compound  symmetry  method  remark  result
gallium selenide  Iba2, no. 45  r2SCAN+rVV10  -  cell volume V 739.5 Å³; number of atoms in the cell 32; volume per atom 23.11 Å³
Zr<sub>2</sub>TiSnO<sub>8</sub>  C222, no. 21  PBEsol  -  volume of the unit cell (24 atoms) 322.7 Å³
HfPtS2Se2  P2/m  PBE+D3(BJ)  -  cell volume V 128.4 Å³; number of formula units Z 1
PtSnO<sub>4</sub>  P2<sub>1</sub>/c, no. 14  r2SCAN+rVV10  -  unit cell volume 136.6 Å³; number of atoms in the cell 12
BaOsO<sub>5</sub>  Imm2, no. 44  r2SCAN  -  cell volume 257.3 Å³; number of atoms in the cell 14; volume per atom 18.38 Å³
BaCaRh<sub>6</sub>Ge<sub>4</sub>  P6/mmm, no. 191  MS-B86bl  -  unit cell volume 211.6 Å³; number of formula units Z 1
SrAuBi  P63mc  SevenNet-0 (machine-learned potential)  doubtful  cell volume (Z = 2) 186.2 Å³
Rb<sub>2</sub>Cs<sub>2</sub>PI  R-3m, no. 166  PBE  -  unit cell volume (hexagonal axes, Z = 3) 1010 Å³; volume per atom 56.13 Å³
AuAsO<sub>3</sub>  C2/c, no. 15  SevenNet-0 (machine-learned potential)  -  unit cell volume (Z = 8) 818.4 Å³; volume per atom 20.46 Å³
Pt<sub>3</sub>Ag<sub>2</sub>Cu<sub>2</sub>  I4mm, no. 107  PBEsol  -  cell volume (Z = 2) 201.4 Å³
HfO2  Pca21  PBE  -  volume of the unit cell 135.1 Å³; number of atoms in the cell 12; volume per atom 11.25 Å³
InSi<sub>6</sub>  P-3m1, no. 164  r2SCAN  -  unit cell volume (Z = 11) 1639 Å³
ordered HgS<sub>0.5</sub>Te<sub>0.5</sub>  Pmmn, no. 59  PBEsol  -  unit cell volume (8 atoms) 189.9 Å³
Sc<sub>8</sub>BiSb<sub>3</sub>S<sub>4</sub>  Fmm2, no. 42  HSE06  -  unit cell volume 1401 Å³; number of formula units Z 4
Bi3AsTe3  Pm  r2SCAN+rVV10  -  volume of the unit cell (14 atoms) 471.7 Å³
SrCuAl<sub>3</sub>  Fmm2, no. 42  AM05  -  volume of the unit cell (20 atoms) 397.6 Å³